DFT results

| formula | space group | theory | remark | alloy formation enthalpy from the P1 parent compounds AgSnBr<sub>3</sub> and AgPbBr<sub>3</sub> [meV/atom] |
|---|---|---|---|---|
| Ag2SnPbBr6 | Cm | HSE | doubtful: it includes the strain energy of another functional's geometry | 1.800 |